Simulation summary

DFT-r2SCAN gives Rb2Ti4O9 [C2/m] a unit cell volume of 837.0 Å³ and a number of atoms in the cell of 60. DFT-PBE gives LiFe6Si4 [R-3m] a unit cell volume (hexagonal axes, Z = 3) of 392.7 Å³. HSEsol gives Ru6Ge2Si [P-6] a unit cell volume of 121.3 Å³ and a number of atoms in the cell of 9. DFT-PBEsol gives PdPt7Te12 [Pm] a unit cell volume of 467.1 Å³, a number of formula units Z of 1 and a volume per atom of 23.35 Å³. r2SCAN+U+rVV10 predicts that TlNpVCl6 [P-31c] has a unit cell volume (18 atoms) of 541.3 Å³. PET-OMAD-S+D3(BJ) (machine-learned potential) gives K3OI [P4/mmm] a unit cell volume of 136.3 Å³ and a number of atoms in the cell of 5. DFT-r2SCAN predicts that Sc2InAlN4 [R-3m] has a unit cell volume (hexagonal axes) of 262.1 Å³ and a number of formula units Z of 3. PBE+D3 predicts that CdHgTe2 [P-4m2] has a unit cell volume of 141.9 Å³ and a number of formula units Z of 1. MS2 predicts that baddeleyite (ZrO2) has a unit cell volume of 141.1 Å³, a number of atoms in the cell of 12 and a volume per atom of 11.76 Å³. DFT-r2SCAN predicts that YPtAs [P6_3mc] has a unit cell volume of 121.5 Å³, a number of formula units Z of 2 and a volume per atom of 20.25 Å³. r2SCAN+U predicts that Ba3FeO5 [Pnma] has a unit cell volume (36 atoms) of 632.2 Å³. DFT-r2SCAN gives MnIrSi [P-62m] a unit cell volume (9 atoms) of 126.4 Å³.